DFT results

At the HSE06 level, Mg₄AuCu (space group #97) shows a cell volume V of 230.5 Å³ and a number of formula units Z of 2.
According to PET-OMat-S (machine-learned potential), TiSiC₂ (space group #160) has a volume of the unit cell (hexagonal axes) of 143.2 Å³ and a number of formula units Z of 3.
At the SevenNet-l3i5 (machine-learned potential) level, Sc4AlN5 (space group I4/mmm) shows a volume of the unit cell of 220.0 Å³ and a number of formula units Z of 2.
At the r²SCAN level, CaSe2O5 (space group C2/c) shows a volume of the unit cell (32 atoms) of 510.7 Å³.